First-principles data

- As2In7N2P3 in No. 44: DFT-PBE cell volume V 675.6 Å³, number of atoms in the cell 28
- C2GeRe4SiY2 in No. 38: DFT-PBEsol conventional cell volume 312.1 Å³, number of atoms in the cell 20, volume per atom 15.61 Å³
- C2MgO6Sn in No. 148: optB86b-vdW conventional cell volume (hexagonal axes) 344.7 Å³, number of formula units Z 3
- Mg4Ag5AuInHg in P2/m: DFT-r2SCAN cell volume V (12 atoms) 220.6 Å³
- Hg3SeTe2 in No. 6: DFT-PBEsol conventional cell volume (Z = 2) 393.0 Å³, volume per atom 32.75 Å³
- RuRh in P-3m1: DFT-r2SCAN unit-cell volume (Z = 2) 54.52 Å³
- GeWZr in No. 46: RPBE volume of the unit cell (12 atoms) 216.2 Å³, volume per atom 18.02 Å³
- BBr3O7Pb7 in No. 15: PBE0 unit cell volume 3210 Å³, number of formula units Z 8
- Ba4CdO12Re2 in No. 160: DFT-r2SCAN unit cell volume (hexagonal axes, 57 atoms) 863.0 Å³, volume per atom 15.14 Å³
- body-centered cubic Ti: DFT-r2SCAN conventional cell volume (2 atoms) 34.40 Å³
- Chevrel phase CaMo6S8: DFT (LDA) unit cell volume (hexagonal axes) 784.0 Å³, number of formula units Z 3
- AlGeLi4Pt2 in No. 115: DFT-r2SCAN conventional cell volume 108.2 Å³, number of atoms in the cell 8